Computed values

| formula | symmetry | functional | result |
|---|---|---|---|
| orthorhombic Mn3ScP3 | No. 36 | r2SCAN+rVV10 | volume of the conventional unit cell 475.4 Å³; number of atoms in the cell 28 |
| half-Heusler BiNiY | No. 216 | PBE | unit cell volume 273.7 Å³; number of atoms in the cell 12 |
| orthorhombic AlMg2AgS4 | No. 31 | HSE06+D3 | unit cell volume (Z = 2) 340.3 Å³ |
| orthorhombic AlGaPSb | No. 25 | B3LYP | volume of the conventional unit cell (4 atoms) 101.8 Å³; volume per atom 25.46 Å³ |
| hexagonal CuPtMo | No. 187 | r2SCAN | unit cell volume 42.19 Å³; number of formula units Z 1 |
| monoclinic GaY4PTe2 | No. 10 | r2SCAN+rVV10 | cell volume 213.0 Å³; number of formula units Z 1 |
| trigonal ZnCdBeTe3 | No. 156 | r2SCAN | cell volume (6 atoms) 172.2 Å³ |
| triclinic Hg11O4I2BrCl | No. 1 | r2SCAN+rVV10 | volume of the conventional unit cell 467.8 Å³; number of formula units Z 1 |